| Formula | Space group | System | Functional | D(E) averaged from about 0.2 eV below to about 0.2 eV above EF [states/eV per atom] | Fermi-surface average of vF [10⁵ m/s] | Strain energy [meV per atom] | avg. in-plane stress (+ = tension) [GPa] |
|---|---|---|---|---|---|---|---|
| orthorhombic TiVGe₂ | Pmm2 | -3% (100) biaxial strain | PBEsol | 0.790 | 3.211 | 15.15 | -3.565 |